Computed values

CrP4 (C2/c) by GGA-PBEsol => magnetic moment 0.00 μB per formula unit
In1 La1 Pt1 (Pnma) by r²SCAN => magnetic moment 0.00 μB per formula unit
Bi2 K2 Li1 Y1 (Ibam) by r2SCAN+rVV10 => magnetic moment 0.00 μB per formula unit
Co7 Ta1 (Fm$\bar{3}$m) by GGA-PBEsol (remark: another spin order may be lower) => magnetic moment 8.50 μB per formula unit
P1 Pd5 V1 (P4/mmm) by r²SCAN => magnetic moment 2.18 μB per formula unit
BaSrMn2O6 (P63/mmc) by GGA-PBE (remark: not the ground state) => magnetic moment 6.0 μB per formula unit
FeIn (P6/mmm) by HISS (remark: another spin order may be lower) => magnetic moment 2.68 μB per formula unit
rhombohedral TiF$_3$ (R$\bar{3}$c) by PBE+D3 => magnetic moment 1.0 μB per formula unit